Calculated properties

r2SCAN meta-GGA run on trigonal PuNi5H6 in No. 156 finished: theoretical density = 9.23 g/cm^3, formation energy ΔEcp relative to the most competing phases = 90 meV atom⁻¹, cohesive energy (E_coh) = 3.55 eV per atom, total DOS at the Fermi energy = 0.45 per eV per atom
r2SCAN meta-GGA run on cubic Sc2OsPt in No. 225 finished: theoretical density = 11.70 g/cm^3, cohesive energy (E_coh) = 6.38 eV per atom, total DOS at the Fermi energy = 0.21 per eV per atom
r2SCAN meta-GGA run on hexagonal Au2In2Sn in No. 194 finished: theoretical density = 10.54 g/cm^3, formation energy ΔEcp relative to the most competing phases = 9 meV atom⁻¹, cohesive energy (E_coh) = 3.21 eV per atom, total DOS at the Fermi energy = 0.35 per eV per atom
DFT (PBE) run on orthorhombic TbPtGe in No. 44 finished: theoretical density = 11.91 g/cm^3, formation energy ΔEcp relative to the most competing phases = -129 meV atom⁻¹, total DOS at the Fermi energy = 0.34 per eV per atom
r2SCAN meta-GGA run on hexagonal KPt2P in No. 194 finished: theoretical density = 8.47 g/cm^3, formation energy ΔEcp relative to the most competing phases = 119 meV atom⁻¹, cohesive energy (E_coh) = 4.26 eV per atom, total DOS at the Fermi energy = 0.44 per eV per atom
r2SCAN meta-GGA run on K2PtCl6-type potassium hexahydridosilicate finished: theoretical density = 1.60 g/cm^3, formation energy ΔEcp relative to the most competing phases = -84 meV atom⁻¹, cohesive energy (E_coh) = 2.52 eV per atom
r2SCAN+rVV10 run on hexagonal IrSCl in No. 186 finished: theoretical density = 7.44 g/cm^3, formation energy ΔEcp relative to the most competing phases = 44 meV atom⁻¹, cohesive energy (E_coh) = 4.58 eV per atom
r2SCAN meta-GGA run on tetragonal Mg4Pd5 in No. 139 finished: theoretical density = 7.47 g/cm^3, formation energy ΔEcp relative to the most competing phases = 23 meV atom⁻¹, cohesive energy (E_coh) = 3.70 eV per atom, total DOS at the Fermi energy = 0.31 per eV per atom